formula	space group	theory	result
FeMgO3	R-3, rhombohedral	r2SCAN+U	electric field gradient V_zz at O 9.50 ×10²¹ V/m²; asymmetry parameter of the electric field gradient at O 0.43; magnitude of C_Q(O) 5.88 MHz; highest pure quadrupole resonance frequency of oxygen 1.71 MHz
Zr2TiIr3	Immm	DFT-r2SCAN	electric field gradient V_zz at Zr 3.29 ×10²¹ V/m²; asymmetry parameter of the electric field gradient at Zr 0.88; magnitude of C_Q(Zr) 14.0 MHz; highest pure quadrupole resonance frequency of zirconium 3.77 MHz; electric field gradient V_zz at Ti -1.96 ×10²¹ V/m²; asymmetry parameter of the electric field gradient at Ti 0.90
Ga2Ir4FeMn	P4/mmm, tetragonal	DFT-r2SCAN	electric field gradient V_zz at Mn -0.23 ×10²¹ V/m²; asymmetry parameter of the electric field gradient at Mn 0.00; magnitude of C_Q(Mn) 1.80 MHz; highest pure quadrupole resonance frequency of manganese 0.539 MHz; electric field gradient V_zz at Fe 0.37 ×10²¹ V/m²; asymmetry parameter of the electric field gradient at Fe 0.00
C8H4Cu3IN8	C2/m, monoclinic	r2SCAN+rVV10	electric field gradient V_zz at I -11.6 ×10²¹ V/m²; asymmetry parameter of the electric field gradient at I 0.35; magnitude of C_Q(I) 194 MHz; highest pure quadrupole resonance frequency of iodine 56.8 MHz
NaBaAgSnSe4	I-4	r2SCAN+rVV10	electric field gradient V_zz at Na 1.57 ×10²¹ V/m²; asymmetry parameter of the electric field gradient at Na 0.00; magnitude of C_Q(Na) 3.95 MHz; highest pure quadrupole resonance frequency of sodium 1.97 MHz; electric field gradient V_zz at Ag 12.9 ×10²¹ V/m²; asymmetry parameter of the electric field gradient at Ag 0.00
PuLi2Cs3Br9	P-3m1, trigonal	r2SCAN+U	electric field gradient V_zz at Li 0.12 ×10²¹ V/m²; asymmetry parameter of the electric field gradient at Li 0.00; magnitude of C_Q(Li) 0.116 MHz; highest pure quadrupole resonance frequency of lithium 0.058 MHz
C28H18Eu2N4O16S2	P-1, triclinic	r2SCAN+rVV10	electric field gradient V_zz at S 2.88 ×10²¹ V/m²; asymmetry parameter of the electric field gradient at S 0.41; magnitude of C_Q(S) 4.83 MHz; highest pure quadrupole resonance frequency of sulfur 2.48 MHz
Ga2Si2O7	P2_1/c, monoclinic	DFT-r2SCAN	electric field gradient V_zz at Ga -7.88 ×10²¹ V/m²; asymmetry parameter of the electric field gradient at Ga 0.34; magnitude of C_Q(Ga) 32.6 MHz; highest pure quadrupole resonance frequency of gallium 16.6 MHz; electric field gradient V_zz at Si -2.31 ×10²¹ V/m²; asymmetry parameter of the electric field gradient at Si 0.65
RbNiRhBr6	P312	r2SCAN+U+rVV10	electric field gradient V_zz at Rb -4.01 ×10²¹ V/m²; asymmetry parameter of the electric field gradient at Rb 0.00; magnitude of C_Q(Rb) 12.9 MHz; highest pure quadrupole resonance frequency of rubidium 6.47 MHz; electric field gradient V_zz at Ni 0.49 ×10²¹ V/m²; asymmetry parameter of the electric field gradient at Ni 0.00
GaCu2BS4	I-4, tetragonal	DFT-r2SCAN	electric field gradient V_zz at Ga -1.55 ×10²¹ V/m²; asymmetry parameter of the electric field gradient at Ga 0.00; magnitude of C_Q(Ga) 6.41 MHz; highest pure quadrupole resonance frequency of gallium 3.20 MHz; electric field gradient V_zz at B 0.00 ×10²¹ V/m²; electric field gradient V_zz at S 9.39 ×10²¹ V/m²
Nb2YbRb2O7	I4/mmm, tetragonal	DFT-r2SCAN	electric field gradient V_zz at Rb 3.14 ×10²¹ V/m²; asymmetry parameter of the electric field gradient at Rb 0.00; magnitude of C_Q(Rb) 10.1 MHz; highest pure quadrupole resonance frequency of rubidium 5.07 MHz; electric field gradient V_zz at Nb -10.1 ×10²¹ V/m²; asymmetry parameter of the electric field gradient at Nb 0.00
Zr4C3N	Pm-3m, cubic	DFT-r2SCAN	electric field gradient V_zz at C -0.23 ×10²¹ V/m²; asymmetry parameter of the electric field gradient at C 0.00; electric field gradient V_zz at N 0.00 ×10²¹ V/m²
Mn3Cr2Si3O12	Ia-3d	r2SCAN+U	electric field gradient V_zz at Mn -3.42 ×10²¹ V/m²; asymmetry parameter of the electric field gradient at Mn 0.09; magnitude of C_Q(Mn) 27.3 MHz; highest pure quadrupole resonance frequency of manganese 8.17 MHz; electric field gradient V_zz at Cr 0.40 ×10²¹ V/m²; asymmetry parameter of the electric field gradient at Cr 0.00
Ta3VW6	P21/m	DFT-r2SCAN	electric field gradient V_zz at V -0.83 ×10²¹ V/m²; asymmetry parameter of the electric field gradient at V 0.19; magnitude of C_Q(V) 1.05 MHz; highest pure quadrupole resonance frequency of vanadium 0.224 MHz
Sc2PdAl6	P-3m1	DFT-r2SCAN	electric field gradient V_zz at Sc 2.51 ×10²¹ V/m²; asymmetry parameter of the electric field gradient at Sc 0.00; magnitude of C_Q(Sc) 13.3 MHz; highest pure quadrupole resonance frequency of scandium 2.86 MHz; electric field gradient V_zz at Pd 1.33 ×10²¹ V/m²; asymmetry parameter of the electric field gradient at Pd 0.00
Zr6AlSb2	P-62m	DFT-r2SCAN	electric field gradient V_zz at Al -1.88 ×10²¹ V/m²; asymmetry parameter of the electric field gradient at Al 0.00; magnitude of C_Q(Al) 6.68 MHz; highest pure quadrupole resonance frequency of aluminum 2.00 MHz; electric field gradient V_zz at Sb 3.91 ×10²¹ V/m²; asymmetry parameter of the electric field gradient at Sb 0.00
Co4HfMg	F-43m, cubic	DFT-r2SCAN	electric field gradient V_zz at Mg 0.00 ×10²¹ V/m²; electric field gradient V_zz at Hf 0.00 ×10²¹ V/m²; electric field gradient V_zz at Co -3.36 ×10²¹ V/m²; asymmetry parameter of the electric field gradient at Co 0.00; magnitude of C_Q(Co) 34.2 MHz; highest pure quadrupole resonance frequency of cobalt 7.32 MHz
Al3FeTi2	P6_3/mmc, hexagonal	DFT-r2SCAN	electric field gradient V_zz at Al -1.51 ×10²¹ V/m²; asymmetry parameter of the electric field gradient at Al 0.46; magnitude of C_Q(Al) 5.36 MHz; highest pure quadrupole resonance frequency of aluminum 1.55 MHz
C6H4Cl8N2P4	P2_1/c, monoclinic	r2SCAN+rVV10	electric field gradient V_zz at N -8.10 ×10²¹ V/m²; asymmetry parameter of the electric field gradient at N 0.17; magnitude of C_Q(N) 4.00 MHz; highest pure quadrupole resonance frequency of nitrogen 3.17 MHz
Pd2LaGeSi	I4mm, tetragonal	DFT-r2SCAN	electric field gradient V_zz at La -0.18 ×10²¹ V/m²; asymmetry parameter of the electric field gradient at La 0.00; magnitude of C_Q(La) 0.882 MHz; highest pure quadrupole resonance frequency of lanthanum 0.189 MHz; electric field gradient V_zz at Pd 2.06 ×10²¹ V/m²; asymmetry parameter of the electric field gradient at Pd 0.10
RhNiZr2	P2_1/m, monoclinic	DFT-r2SCAN	electric field gradient V_zz at Ni 2.77 ×10²¹ V/m²; asymmetry parameter of the electric field gradient at Ni 0.68; magnitude of C_Q(Ni) 10.8 MHz; highest pure quadrupole resonance frequency of nickel 5.82 MHz; electric field gradient V_zz at Rh 7.96 ×10²¹ V/m²; asymmetry parameter of the electric field gradient at Rh 0.34
Y8Ag2Zn	C2/m	DFT-r2SCAN	electric field gradient V_zz at Ag -10.2 ×10²¹ V/m²; asymmetry parameter of the electric field gradient at Ag 0.58; electric field gradient V_zz at Zn 0.77 ×10²¹ V/m²; asymmetry parameter of the electric field gradient at Zn 0.01; magnitude of C_Q(Zn) 2.26 MHz; highest pure quadrupole resonance frequency of zinc 0.679 MHz
PtCa4O6	R-3c, rhombohedral	DFT-r2SCAN	electric field gradient V_zz at O 11.8 ×10²¹ V/m²; asymmetry parameter of the electric field gradient at O 0.16; magnitude of C_Q(O) 7.28 MHz; highest pure quadrupole resonance frequency of oxygen 2.17 MHz
La6InTe5	C2/m	r2SCAN+rVV10	electric field gradient V_zz at In 0.71 ×10²¹ V/m²; asymmetry parameter of the electric field gradient at In 0.10; magnitude of C_Q(In) 13.3 MHz; highest pure quadrupole resonance frequency of indium 2.22 MHz